Simulation summary

Within r2SCAN shifted to the HSE06 gap, SrHf4As6O24 (R-3) is found to have a direct absorption onset at α = 1 μm⁻¹ of 6.85 eV, a calculated blueshift of the absorption onset from the bandgap of 0.37 eV, a direct absorption onset at α = 10 μm⁻¹ of 7.19 eV, a coefficient of direct absorption for 589 nm light of 0.00 per μm and a photovoltaic efficiency limit of a 0.5 μm film from direct optical transitions of 0.0 %.

Tl2Ti2O5 (C2/m) was studied in r2SCAN shifted to the HSE06 gap, where its direct absorption onset at α = 1 μm⁻¹ equals 3.36 eV, its calculated blueshift of the absorption onset from the bandgap equals 0.03 eV, its direct absorption onset at α = 10 μm⁻¹ equals 4.15 eV, its coefficient of direct absorption for 589 nm light equals 0.00 per μm and its photovoltaic efficiency limit of a 0.5 μm film from direct optical transitions equals 1.9 %.